DFT results

## NdCuSi (P6₃/mmc, hexagonal)
r²SCAN results
remark: 4f moments left out
total magnetic moment: 0.00 μB per formula unit

## KCl·H2O (Pmma)
r²SCAN+rVV10 results
total spin moment: 0.00 μB/formula unit